Compound	Space group	Case	Functional	Result
trigonal Ti$_{4}$CP$_{3}$	P-3m1	spin-orbit: if heavy	DFT (r2SCAN)	logarithmic mean energy of the phonons that couple 32.8 meV; product of λ and the phonons' mean square energy in r2SCAN, with any correction for spin-orbit coupling 412 meV²
orthorhombic Sr$_{2}$Ag$_{3}$Ga	Pmm2	-	DFT (r2SCAN)	bulk modulus 42 GPa
NaBr(100) (Fm-3m)/CrN(100) (Fm-3m) junction	-	-	r2SCAN+rVV10	work of separation 0.417 J/m²; shortest distance across 3.04 Å; interface dipole -0.799 eV
pyroxene-type BiGaO$_{3}$	-	O 1s core-level photoemission, reference: IrO2, in space group 136	DFT (r2SCAN)	binding energy from the valence band top 528.60 eV; binding energy shift -1.40 eV; initial state part of the shift -2.67 eV; screening part of the shift 1.27 eV